Simulation summary

Crystal & Space group & Method & Result \\
\hline
Co4Ni3Cu & P2/m, no. 10 & SevenNet-l3i5 (machine-learned potential) & unit cell volume (Z = 1) 87.72 Å³ \\
ZrAuCu2 & Pmm2, no. 25 & r2SCAN & unit cell volume (Z = 1) 62.68 Å³ \\
Ba3Rh9Zn2In4 & Cmmm & r2SCAN & unit cell volume 725.8 Å³; number of formula units Z 2 \\
Co4Ni3Ga & I4/mmm, no. 139 & PBEsol & unit cell volume (16 atoms) 170.8 Å³ \\
CoAuSn4 & P4/mmm & HSE03 & unit cell volume (6 atoms) 132.6 Å³ \\
FeBr2 & P-3m1, no. 164 & HSEsol & unit cell volume (Z = 1) 79.02 Å³ \\
Nb2VFe & P4/mmm, no. 123 & PBEsol & unit cell volume 57.46 Å³; number of atoms in the cell 4; volume per atom 14.36 Å³ \\
K3NaFe2O8 & P-3m1 & r2SCAN & unit cell volume 215.7 Å³; number of atoms in the cell 14 \\